{"formula": "Ca2CuF8", "sg": "C2/m", "case": "(20-1) surface, ending in F over F and Ca, from the bulk band edges", "xc": "DFT (r2SCAN)", "remark": "The electron affinity lies outside the usual range, so it may be wrong", "E_vac − E_CBM [eV]": 9.1}